DFT results

compound & space group & system & theory & remark & result \\
\hline
tetragonal intermetallic Ba5Sn3 & I4/mcm, No. 140 & - & DFT (r2SCAN) & - & E_form -0.77 eV per atom \\
tetragonal lanthanum palladium aluminum silicide LaPd2Al4Si & P4/nmm, No. 129 & - & DFT (r2SCAN) & - & electric field gradient Vzz at La 12.6 ×10²¹ V/m²; asymmetry parameter of the electric field gradient at La 0.00; abs(CQ) for La 62.5 MHz; La NQR frequency ν_NQR (highest line) 13.4 MHz; electric field gradient Vzz at Al 1.67 ×10²¹ V/m²; asymmetry parameter of the electric field gradient at Al 0.48 \\
cubic cadmium erbium nitride CdEr3N & Pm-3m, No. 221 & - & LDA (VWN) & - & total magnetic moment per atom 1.43 μ_B/atom \\
rock-salt ScBi & - & - & DFT (r2SCAN) & - & temperature coefficient of resistivity at 300 K 0.36 % per K; 77 K resistivity 3.0 micro-ohm cm; electrical resistivity ρ at 300 K of a 8 nm wire oriented along the most favourable of the three axes 69 micro-ohm cm; current-weighted electron mean free path at 300 K 29 nm; Drude lifetime τD at T = 300 K 41 fs; Wiedemann–Franz estimate of κe at T = 300 K 37 W/(m·K) \\
Nb4FeNi & P4/mcc & - & r2SCAN with spin–orbit coupling & - & orbital magnetic moment of niobium with spins along c -0.006 Bohr magnetons; orbital magnetic moment of iron with spins along c 0.044 Bohr magnetons; orbital magnetic moment of nickel with spins along c 0.012 Bohr magnetons; orbital contribution to the Nb magnetic moment with spins oriented along the a axis -0.003 Bohr magnetons; orbital contribution to the Ni magnetic moment with spins oriented along the a axis 0.009 Bohr magnetons \\
monoclinic intermetallic Ag2Zn3 & C2/m, No. 12 & - & DFT (r2SCAN) & - & bulk elastic modulus 104 GPa \\
trigonal cesium indium tungsten oxide CsInW2O8 & P-3m1, No. 164 & -3% biaxial strain parallel to (10-10), zero out-of-plane strain & DFT-PBEsol & - & frequency of the lowest Γ-point optical mode (negative values denote imaginary frequencies) -69.56 1/cm; average high-frequency dielectric constant 2.962; long-wavelength refractive index n∞ averaged over polarisation directions 1.721 \\
cubic intermetallic RhAl7 & Fm-3m, No. 225 & - & DFT (r2SCAN) & - & average volume per atom 15.1 A^3/atom \\
film of Fm-3m ZrN(100) on P63/mmc Na3Sb(0001) & - & - & r2SCAN+rVV10 & - & shortest nearest-neighbor distance across the interface 2.39 Å; interfacial dipole 0.43 eV \\
rhombohedral nickel cobalt palladium telluride Ni2CoPdTe6 & R3, No. 146 & - & DFT (r2SCAN) & - & Ni 3d orbital occupancy per atom 8.9; Ni 3d-band center vs. EF (occupied states) -2.24 eV; Co 3d orbital occupancy per atom 8.0; Co 3d-band center vs. EF (occupied states) -1.84 eV; Pd 4d orbital occupancy per atom 9.2; Pd 4d-band center vs. EF (occupied states) -3.71 eV \\
Cu3SbTe4 & I-42m & - & r2SCAN+rVV10 & - & Te 5s-band center vs. EF (occupied states) -11.83 eV; Te 5p orbital occupancy per atom 4.5; Te 5p-band center vs. EF (occupied states) -3.44 eV \\
thortveitite (Sc2Si2O7) & C2/m & at 5 GPa & hybrid DFT (HSE06) & - & calculated energy gap 6.51 eV \\
trigonal potassium neptunium plutonium chloride KNpPuCl6 & P-31c, No. 163 & - & r2SCAN+rVV10 & - & E_form -2.35 eV per atom \\
I4/mcm Mo5Si3(110)/Ibam Ba2ZnBi2(010) contact & - & - & r2SCAN+rVV10 with HSE06 band edges & this method failed a lab check: a barrier's change between two metals on one substrate & n-SBH 0.117 eV; p-SBH -0.0849 eV \\
CaHfSb & P4/nmm & - & DFT (r2SCAN) & - & mass density 7.21 g/cc; ΔE vs. competing phases 75 meV atom⁻¹; cohesion energy 4.48 eV per atom; Fermi-level density of states 0.29 per eV per atom \\
α-ZrNBr & - & 600 K & r2SCAN+rVV10 & - & 50% quantile of the κL-weighted phonon frequency distribution 114 1/cm; 90% quantile of the κL-weighted phonon frequency distribution 534 1/cm \\